DFT results

wolframite-type scandium tantalate was studied in r2SCAN with independent particles and HSE06's gap, where its Abbe number equals 36.5, its spread of the onset of absorption between polarisations equals 0.11 eV, its electronic permittivity by independent particles equals 4.34, its limiting solar efficiency of a film 500 nm thick equals 0.0 % and its absorption coefficient at 589 nm equals 0.00 per μm.